| compound | symmetry | theory | remark | result |
|---|---|---|---|---|
| RhAlCdS4 | P4_122 | r2SCAN meta-GGA | - | volume of the conventional unit cell (Z = 4) 535.4 Å³ |
| SiGe2N4 | P2_1/m | r2SCAN meta-GGA | - | volume of the conventional unit cell 163.3 Å³; number of formula units Z 2 |
| FeRh2Se4 | C2/m | r2SCAN meta-GGA | - | volume of the conventional unit cell 267.3 Å³; number of atoms in the cell 14 |
| InScY2N4 | R-3m | DFT (PBEsol) | - | volume of the conventional unit cell (hexagonal axes) 313.5 Å³; number of formula units Z 3 |
| CuRh5Mn2 | I4/mmm | PET-OMat-S (machine-learned potential) | not the ground state | volume of the conventional unit cell 217.3 Å³; number of atoms in the cell 16 |
| ZnTlPt2 | P4/mmm | DFT (PBEsol) | - | volume of the conventional unit cell 65.04 Å³; number of formula units Z 1 |
| TiAlScO5 | P-1 | r2SCAN meta-GGA | - | volume of the conventional unit cell (Z = 2) 164.8 Å³ |
| GaCd2CuS4 | I-42m | r2SCAN meta-GGA | - | volume of the conventional unit cell (Z = 2) 348.8 Å³; volume per atom 21.80 Å³ |
| Sn2V | P6_422 | PET-OMat-S (machine-learned potential) | - | volume of the conventional unit cell (9 atoms) 178.3 Å³ |
| SnHfO4 | P4/mmm | DFT (PBEsol) | - | volume of the conventional unit cell (6 atoms) 64.75 Å³; volume per atom 10.79 Å³ |
| NbSe2Br2 | P-1 | rVV10 | - | volume of the conventional unit cell 266.1 Å³; number of formula units Z 2 |
| NbVC2 | R-3m | PET-MAD-S 1.6 (machine-learned potential) | - | volume of the conventional unit cell (hexagonal axes, Z = 3) 122.2 Å³ |
| PbVAsO6 | P312 | DFT (PBEsol) | - | volume of the conventional unit cell 114.0 Å³; number of formula units Z 1; volume per atom 12.67 Å³ |
| Ru5Mo3 | Pmm2 | PET-OMat-S (machine-learned potential) | - | volume of the conventional unit cell 116.0 Å³; number of formula units Z 1 |
| Na2BeO2 | Ibam | DFT (PBE) | - | volume of the conventional unit cell (Z = 4) 211.8 Å³ |
| Ba2MgAl | Imm2 | r2SCAN meta-GGA | - | volume of the conventional unit cell (Z = 2) 298.1 Å³ |